Calculated properties

intermetallic CaAuInGa (C2/m, monoclinic) (at 1.5 gigapascals) was studied in r²SCAN, where its longest distance from Ga to its first shell of neighbours equals 3.045 Å and its change in volume equals -2.065 %.